Computed values

* Er211 (Immm, orthorhombic): HSE (remark: another spin order may be lower) magnetic moment 7.00 μB/formula unit
* CoTiF6 (C2/m): r2SCAN+U magnetic moment 0.00 μB/formula unit
* Ru3As2P4 (Pnnm): r²SCAN magnetic moment 0.00 μB/formula unit
* Ag3Pb2Ge3P6 (I-43m): r²SCAN magnetic moment 0.00 μB/formula unit